CuAu₂Zn₃ (Cmmm) | r2SCAN meta-GGA | closest Cu–Zn contact distance: 2.63 Å | closest Au–Zn contact distance: 2.66 Å
LiLa4AuO8 (Cmmm) | r2SCAN meta-GGA | closest Au–O contact distance: 2.01 Å | closest Li–O contact distance: 2.05 Å | closest La–O contact distance: 2.39 Å